r2SCAN+rVV10 with HSE06 band edges gives the $\mathrm{Pb_{Bi}}$ defect in BiInSe$_3$ in R3m (in the growth that favours it most) a ΔE$_f$(q = 0) with the Fermi energy at the VBM of 0.68 eV and a ΔE$_f$(q = -1) with the Fermi energy at the VBM of 0.69 eV. r2SCAN+rVV10 predicts that Cs$_2$RbBr$_3$ in P-3m1 has a valence-band separation E$_{v1}$ − E$_{v2}$ of 0.00 eV.